{"compound": "tetragonal CsF5Pb2", "space_group": "I4/mmm", "method": "r2SCAN+rVV10", "monolayer electron affinity χ [eV]": 1.30, "vertical distance between the top and bottom atoms of a layer [Å]": 4.59, "relaxation strain of the exfoliated layer [%]": -0.4, "centre-to-centre layer separation in the crystal [Å]": 6.73, "shortest interatomic distance between layers [Å]": 2.95}
{"compound": "monoclinic Br2OTa", "space_group": "C2/m", "method": "r2SCAN+rVV10", "monolayer electron affinity χ [eV]": 4.47, "vertical distance between the top and bottom atoms of a layer [Å]": 4.23, "centre-to-centre layer separation in the crystal [Å]": 6.77, "shortest interatomic distance between layers [Å]": 3.70}
{"compound": "P2TeO6F2", "space_group": "P-3", "method": "r2SCAN+rVV10", "monolayer electron affinity χ [eV]": 3.06, "vertical distance between the top and bottom atoms of a layer [Å]": 6.44, "relaxation strain of the exfoliated layer [%]": -0.3, "centre-to-centre layer separation in the crystal [Å]": 6.82, "shortest interatomic distance between layers [Å]": 2.98}
{"compound": "rhombohedral ClLaPt", "space_group": "R-3m", "method": "r2SCAN+rVV10", "monolayer electron affinity χ [eV]": 3.94, "vertical distance between the top and bottom atoms of a layer [Å]": 7.53, "relaxation strain of the exfoliated layer [%]": -0.9, "centre-to-centre layer separation in the crystal [Å]": 9.88, "shortest interatomic distance between layers [Å]": 3.54}
{"compound": "trigonal Br2CY2", "space_group": "P-3m1", "method": "r2SCAN+rVV10", "monolayer electron affinity χ [eV]": 4.70, "vertical distance between the top and bottom atoms of a layer [Å]": 6.51, "relaxation strain of the exfoliated layer [%]": 0.0, "centre-to-centre layer separation in the crystal [Å]": 9.73, "shortest interatomic distance between layers [Å]": 3.88}
{"compound": "Fe7Sb10O18Br8", "space_group": "P-1", "method": "r2SCAN+U+rVV10", "monolayer electron affinity χ [eV]": 3.25, "net magnetic moment of the monolayer [μB per formula unit]": 12, "vertical distance between the top and bottom atoms of a layer [Å]": 5.70, "centre-to-centre layer separation in the crystal [Å]": 7.65, "shortest interatomic distance between layers [Å]": 3.56}
{"compound": "hexagonal NbTe2", "space_group": "P63/mmc", "method": "r2SCAN+rVV10", "monolayer electron affinity χ [eV]": 5.10, "net magnetic moment of the monolayer [μB per formula unit]": 1, "vertical distance between the top and bottom atoms of a layer [Å]": 3.66, "relaxation strain of the exfoliated layer [%]": -0.3, "centre-to-centre layer separation in the crystal [Å]": 6.90, "shortest interatomic distance between layers [Å]": 3.91}
{"compound": "orthorhombic IOTi", "space_group": "Pmmn", "method": "r2SCAN+U+rVV10", "monolayer electron affinity χ [eV]": 4.71, "net magnetic moment of the monolayer [μB per formula unit]": 1, "vertical distance between the top and bottom atoms of a layer [Å]": 5.91, "relaxation strain of the exfoliated layer [%]": 0.0, "centre-to-centre layer separation in the crystal [Å]": 9.16, "shortest interatomic distance between layers [Å]": 4.20}